Calculated properties

Calculations on Sr₂Ga₃ (space group Fdd2) with PET-OMat-S (machine-learned potential) yield a unit-cell volume (Z = 8) of 1072 Å³ and a volume per atom of 26.81 Å³. Calculations on α-elemental tin with PBEsol+D3(BJ) yield a unit-cell volume of 269.5 Å³, a number of atoms in the cell of 8 and a volume per atom of 33.69 Å³. Calculations on ErMn₄Fe₂Sn₆ (space group Cmm2) with r²SCAN yield a unit-cell volume (26 atoms) of 483.3 Å³. With PET-OMat-S (machine-learned potential), we obtain for Ti₅Ru (space group Cmmm) a unit-cell volume of 196.3 Å³, a number of atoms in the cell of 12 and a volume per atom of 16.36 Å³.